Simulation summary

r²SCAN gives Ta8Pt2C7(0001) surface [R-3m] a work function of 4.4 eV.
r²SCAN gives NbV3Cr4Al4 [P-3m1] a bulk modulus of 119 GPa.
r²SCAN+rVV10 gives KPuTeSe [R3m] a site moments (Pu) of 4.86 μB, a site moments (Te) of -0.08 μB and a site moments (Se) of -0.07 μB.
r²SCAN gives Cu3VTe3Se [R3m] a rms displacement at 298 K (Se, c) of 0.100 Å and a rms displacement at 298 K (Se, perpendicular to c) of 0.106 Å.
r²SCAN gives a film of Sr5Si3 on Si (110), with interfacial B an interface energy of 0.50 J/m².
r²SCAN predicts that SnIBr [Pnma] has a calculated least direct gap of 2.74 eV.
HSE06 predicts that Ga4AlP3Sb2 [Cm] has a calculated widest gap near the Fermi level of 1.195 eV and a calculated gap between filled and empty levels of 1.195 eV.
r²SCAN shifted to the HSE06 gap gives Na3LiPu2O6 [C2/m] a refractive index at 589 nm (nearly perpendicular to the ab plane) of 1.82, a refractive index at 589 nm (along b) of 2.06 and a refractive index at 589 nm (at 6° from a) of 2.17.
LDA gives a nanosheet of PbAt2 an ionization energy of 6.1 eV.
r²SCAN+rVV10 with HSE06 band edges gives a Tm-on-Te substitution in Ta6O13(TeO3)2 [P63/m] (remark: 4f levels left out) a transition level above valence band (+3/+1) of 1.22 eV, a transition level below conduction band (+3/+1) of 3.11 eV, a transition level above valence band (+1/-1) of 2.06 eV and a transition level below conduction band (+1/-1) of 2.27 eV.
PBE0 predicts that an Al–Ta defect pair (Al_Hf–Ta_Hf) in HfZrO4 [Pc] (chemically ordered alloy) (remark: some electrons of Al_Hf–Ta_Hf(-4) may be the host's own; Al_Hf–Ta_Hf(-4) may not be converged) has a transition level above valence band (-2/-4) of 5.63 eV.
r²SCAN gives Na3MnNp2N6 [C2/m] an electron mass (along a) of 1.2 m_e, an electron mass (along b) of 2.2 m_e and an electron mass (normal to the ab plane) of 25 m_e.